DFT results

| Compound | Symmetry | Theory | Calculated min. direct gap [eV] |
|---|---|---|---|
| CaClO₂Sb | P2₁/m, #11 | HSE06 | 4.90 |